DFT results

Compound; Space group; Method; Density [g/cm³]; Energy above competing phases [meV/atom]; Cohesive energy [eV/atom]
KNaTlPO4; P21/m; DFT-r2SCAN; 4.83; 5; 4.49